Simulation summary

When Li<sub>3</sub>MnNp<sub>3</sub>Se<sub>8</sub> [R-3m] is calculated with DFT-r2SCAN, the net magnetization is 1.00 μB/atom.
When VRu<sub>5</sub>Ga<sub>4</sub> [P4/mmm] is calculated with DFT-r2SCAN, the net magnetization is 0.00 μB/atom.
We ran r2SCAN+rVV10 on Cs<sub>3</sub>AcPu<sub>2</sub>Se<sub>6</sub> [C2/m] and found that its net magnetization is 0.00 μB/atom.
We ran r2SCAN+rVV10 on CaCoP [P4/nmm] and found that its net magnetization is 0.17 μB/atom.